DFT results

[PBEsol+DMFT] Ti3ZnGa3Ge2 in P-62m, no. 189, fixed Sc3ZnGa3Ge2 cell: linear specific heat coefficient γ = 22.995 mJ/(mol K²)
[PBEsol+DMFT] VMoFe2As4 in Pm, no. 6: linear specific heat coefficient γ = 80.24 mJ/(mol K²)
[PBEsol+DMFT] Heusler ZrCo2Al: linear specific heat coefficient γ = 22.104 mJ/(mol K²)
[PBEsol+DMFT] Pd4AuSn in C2/m, no. 12, (100) facet, film thickness 8.4 Å: linear specific heat coefficient γ = 4.974 mJ/(mol K²)
[PBEsol+DMFT] VPt3 in Fmmm, no. 69: linear specific heat coefficient γ = 16.348 mJ/(mol K²)
[PBEsol+DMFT] CoRhAs2 in Pmn21: linear specific heat coefficient γ = 6.800 mJ/(mol K²)
[PBEsol+DMFT] Co2AgAl4 in R3m, no. 160, (11-20) facet, film thickness 4.2 Å: linear specific heat coefficient γ = 83.09 mJ/(mol K²)
[PBEsol+DMFT] Ta2HfVN4 in P4mm, no. 99, fixed Ta2NbVN4 cell: linear specific heat coefficient γ = 12.480 mJ/(mol K²)
[PBEsol+DMFT] Pt5Pd in P4/mmm, no. 123: linear specific heat coefficient γ = 25.650 mJ/(mol K²)
[PBEsol+DMFT] A15 Mo3Sn: linear specific heat coefficient γ = 6.428 mJ/(mol K²)
[PBEsol+DMFT] Ti2MnAu2CoAl2 in P-4m2, no. 115: linear specific heat coefficient γ = 15.768 mJ/(mol K²)
[PBEsol+DMFT] TiHg in P4/mmm, (110) surface, 12.7 Å film: linear specific heat coefficient γ = 14.480 mJ/(mol K²)
[PBEsol+DMFT] NbPt2 in Immm: linear specific heat coefficient γ = 3.981 mJ/(mol K²)
[PBEsol+DMFT] NbVP in P-62m, no. 189: linear specific heat coefficient γ = 3.033 mJ/(mol K²)
[PBEsol+DMFT] CaLaNi2Si4 in Amm2: linear specific heat coefficient γ = 7.400 mJ/(mol K²)
[PBEsol+DMFT] Hf3ZrTi2Ge3 in Amm2: linear specific heat coefficient γ = 10.710 mJ/(mol K²)
[PBEsol+DMFT] Fe2C in I4/mcm, no. 140, at 4 GPa: linear specific heat coefficient γ = 33.18 mJ/(mol K²)
[PBEsol+DMFT] Mo2SiGe in Cmmm: linear specific heat coefficient γ = 9.236 mJ/(mol K²)
[PBEsol+DMFT] Sc2CrC2 in C2/m: linear specific heat coefficient γ = 10.775 mJ/(mol K²)
[PBEsol+DMFT] MoIr in P4/mmm, no. 123, fixed VIr cell: linear specific heat coefficient γ = 2.212 mJ/(mol K²)
[PBEsol+DMFT] CrRh in P4/mmm, no. 123: linear specific heat coefficient γ = 6.476 mJ/(mol K²)
[PBEsol+DMFT] NiSnSb in R-3m, no. 166, (0001) facet, film thickness 21.1 Å: linear specific heat coefficient γ = 4.287 mJ/(mol K²)
[PBEsol+DMFT] Sc4PdNi2Cu in R-3m, no. 166: linear specific heat coefficient γ = 13.616 mJ/(mol K²)
[PBEsol+DMFT] TaWCr2 in Fm-3m, no. 225: linear specific heat coefficient γ = 6.836 mJ/(mol K²)
[PBEsol+DMFT] Ni9InSb2 in P-3m1, no. 164: linear specific heat coefficient γ = 15.10 mJ/(mol K²)
[PBEsol+DMFT] ScZrRhCu in F-43m, no. 216: linear specific heat coefficient γ = 6.912 mJ/(mol K²)
[PBEsol+DMFT] ordered Ti0.75Hf0.25 in P63/mmc, no. 194: linear specific heat coefficient γ = 2.964 mJ/(mol K²)
[PBEsol+DMFT] La2RhPt3Si4 in P-4m2, no. 115: linear specific heat coefficient γ = 12.65 mJ/(mol K²)
[PBEsol+DMFT] Ti4AgAl3 in I4/mmm, no. 139: linear specific heat coefficient γ = 22.408 mJ/(mol K²)
[PBEsol+DMFT] Rb3NiH6 in Fm-3m, no. 225: linear specific heat coefficient γ = 8.93 mJ/(mol K²)
[PBEsol+DMFT] SnVS4 in P2/m, no. 10: linear specific heat coefficient γ = 23.268 mJ/(mol K²)
[PBEsol+DMFT] Hf2VS3Se3 in P3m1, no. 156: linear specific heat coefficient γ = 70.605 mJ/(mol K²)